{"formula": "CuAgO2", "sg": "C2/m", "case": "V_Ag, in equilibrium with the phases into which the crystal would decompose", "xc": "r²SCAN with HSE06 band edges", "midgap formation energy [eV]": 1.13}